| crystal | space group | system | functional | result |
|---|---|---|---|---|
| Cu<sub>4</sub>GaInMnZn | P4mm, No. 99 | 2 + 2 superlattice | PBEsol | density 8.673 g/cm³; mean distance to the nearest neighbour 2.583 Å; lattice constant a 4.019 Å; lattice constant c 13.25 Å; mean distance from Ga to its 12 nearest neighbours 2.641 Å; mean distance from In to its 12 nearest neighbours 2.728 Å |
| In2Se3-tet on PtO2 | - | - | r2SCAN+rVV10 with HSE06 band edges | electron barrier from the lower sheet into the upper 0.637 eV |
| HfZn<sub>2</sub>Zr | Fm-3m, No. 225 | - | r²SCAN | reflectance (450 nm) 56 %; reflectance (550 nm) 58 %; reflectance (633 nm) 56 %; reflectance (650 nm) 55 % |
| TiV5Al2C4 | P3m1 | - | PBEsol | formation energy -0.64 eV per atom |